compound; symmetry; system; functional; cleaving energy [J/m^2]
CaHI; P4/nmm; isolated sheet, 1-layer slab; HSE06+D3; 0.17
Sn3Ge2S2Se8; Cm; isolated sheet, 1-layer slab; rVV10; 0.40
InGaSeTe; P63mc; isolated sheet, 3-layer; r²SCAN+rVV10; 0.27
IrCo3Te8; C2/m; isolated sheet, 2-layer; r²SCAN+rVV10; 0.68
NbSn2PtS8; P2/m; sheet, 2 layers; vdW-DF2; 0.22
1T-TaS2; -; isolated sheet, 2-layer; r²SCAN+D3(BJ); 0.48
CuSe2Cl; P21/c; sheet, 2 layers; rVV10; 0.37
TaMoTe4; Pmn21; sheet, 2 layers; rVV10; 0.54
Re2STe3; P-1; isolated sheet, 1-layer slab; r²SCAN+D3(BJ)-ATM; 0.30
NiSe; R-3m; isolated sheet, 2-layer; DFT-LDA; 0.48
ilmenite-type SnTiO3; -; isolated sheet, 2-layer; rVV10; 0.34
Hf2Zr3Se10; C2/m; isolated sheet, 1-layer slab; HSE06+D3; 0.25
HfPt3Se8; C2/m; isolated sheet, 2-layer; r²SCAN+D3(BJ); 0.35
Mg2SeI2; P-3m1; isolated sheet, 1-layer slab; optB86b-vdW; 0.27
Hf3PtS8; P2/m; isolated sheet, 2-layer; r²SCAN+D3(BJ); 0.36
Zr2Sn3S3Se7; Cm; isolated sheet, 2-layer; rVV10; 0.37